DFT results

Within r2SCAN meta-GGA, La6NiGa2 (space group P-62m) is found to have a unscreened plasma energy of free electrons of 2.56 eV, a least unscreened plasma energy over polarisations of 1.98 eV, a lowest plasmon of 11.75 eV, a plasmonic quality −ε1/ε2 at 633 nm of 0.50, a sunlight absorbed by an opaque piece of 32 % and a daylight through a 10 nm film of 23 %. Within r2SCAN meta-GGA, intermetallic Ho5Tl3 (space group P6_3/mcm, hexagonal) is found to have a unscreened plasma energy of free electrons of 1.77 eV, a least unscreened plasma energy over polarisations of 1.66 eV, a lowest plasmon of 12.78 eV, a sunlight absorbed by an opaque piece of 48 %, a daylight through a 10 nm film of 28 % and a width of hyperbolic range of 0.00 eV. LaPtAl5 (space group P4/mmm) was studied in r2SCAN meta-GGA, where its unscreened plasma energy of free electrons equals 5.13 eV, its least unscreened plasma energy over polarisations equals 3.55 eV, its lowest plasmon equals 15.01 eV, its sunlight absorbed by an opaque piece equals 42 %, its daylight through a 10 nm film equals 24 % and its width of hyperbolic range equals 0.00 eV. Within r2SCAN meta-GGA, SbAs3 (space group Pmm2) is found to have a unscreened plasma energy of free electrons of 2.41 eV, a least unscreened plasma energy over polarisations of 1.47 eV, a lowest plasmon of 17.66 eV, a sunlight absorbed by an opaque piece of 40 % and a width of hyperbolic range of 0.04 eV. Nb3SnB2 (niobium tin boride) (space group P6_3/mmc, hexagonal) was studied in r2SCAN meta-GGA, where its unscreened plasma energy of free electrons equals 4.11 eV, its least unscreened plasma energy over polarisations equals 3.14 eV, its lowest plasmon equals 19.64 eV, its sunlight absorbed by an opaque piece equals 47 %, its daylight through a 10 nm film equals 22 % and its width of hyperbolic range equals 0.00 eV. Within r2SCAN meta-GGA, CuSc6Se5 (copper scandium selenide) (space group C2/m, monoclinic) is found to have a unscreened plasma energy of free electrons of 2.49 eV, a least unscreened plasma energy over polarisations of 2.40 eV, a lowest plasmon of 17.85 eV, a plasmonic quality −ε1/ε2 at 633 nm of 0.03, a sunlight absorbed by an opaque piece of 57 % and a daylight through a 10 nm film of 54 %. intermetallic LaYInGa (space group F-43m, cubic) was studied in r2SCAN meta-GGA, where its unscreened plasma energy of free electrons equals 3.88 eV, its lowest plasmon equals 10.87 eV, its interband onset equals 0.30 eV, its plasmonic quality −ε1/ε2 at 633 nm equals 0.25, its sunlight absorbed by an opaque piece equals 38 % and its daylight through a 10 nm film equals 19 %. Within r2SCAN meta-GGA, intermetallic Mn6FeCo (space group P4/mmm, tetragonal) is found to have a unscreened plasma energy of free electrons of 2.86 eV, a least unscreened plasma energy over polarisations of 2.51 eV, a lowest plasmon of 14.09 eV, a sunlight absorbed by an opaque piece of 42 %, a daylight through a 10 nm film of 16 % and a width of hyperbolic range of 0.00 eV.